optPBE-vdW predicts that Mn2Co3Al in Cmmm (remark: doubtful: it includes the strain energy of another functional's geometry) has a formation energy of -0.22 eV per atom.
r2SCAN+rVV10 predicts that CaRb₂Cl₄ in I4/mmm has a formation energy of -2.52 eV per atom.